LiGeSe2 [P-1, no. 2] | r2SCAN shifted to the HSE06 gap | refractive index n (λ → ∞): 2.50 | high-frequency dielectric constant: 6.24 | real part of the complex refractive index at 589 nm: 2.75 | Δn (long-wavelength limit): 0.160 | Δn at 589 nm: 0.125 | direct absorption edge (α = 1 μm⁻¹): 2.38 eV
C12H13ClO4 [P-1] | r2SCAN+rVV10 shifted to the HSE06 gap | refractive index n (λ → ∞): 1.76 | high-frequency dielectric constant: 3.11 | real part of the complex refractive index at 589 nm: 1.82 | Δn (long-wavelength limit): 0.299 | Δn at 589 nm: 0.369 | Abbe number: 17
C19H15NO4 [P-1] | r2SCAN+rVV10 shifted to the HSE06 gap | refractive index n (λ → ∞): 1.82 | high-frequency dielectric constant: 3.30 | real part of the complex refractive index at 589 nm: 1.87 | Δn (long-wavelength limit): 0.407 | Δn at 589 nm: 0.478 | Abbe number: 18
titanium borate (TiBO3) [C2/c, no. 15] | r2SCAN+U shifted to the HSE06 gap | refractive index n (λ → ∞): 1.94 | high-frequency dielectric constant: 3.75 | real part of the complex refractive index at 589 nm: 1.99 | Δn (long-wavelength limit): 0.077 | Δn at 589 nm: 0.084 | direct absorption edge (α = 1 μm⁻¹): 2.88 eV